First-principles data

| Formula | Symmetry | Theory | Remark | Result |
|---|---|---|---|---|
| tetragonal LaTiO2Te | P4/mmm, No. 123 | LAK | doubtful; another spin order may be lower | magnetic moment 0.57 μB/formula unit |
| Cu2BeGeTe4 | I-42m | HSE06+D3 | - | total magnetic moment 0.00 μB/formula unit |
| Hf6C | P-31m | DFT-r2SCAN | - | total spin moment 0.00 μB/formula unit |
| tetragonal Tl2AgCu2F7 | I4/mmm, No. 139 | r²SCAN+U | - | magnetic moment per formula unit 0.00 μB |